Calculated properties

rhombohedral WSTe (R3m, #160) by optB88-vdW → cell volume (hexagonal axes) 199.1 Å³, number of formula units Z 3
orthorhombic NbWCN (Pmm2, #25) by DFT-r2SCAN → unit cell volume (Z = 1) 42.60 Å³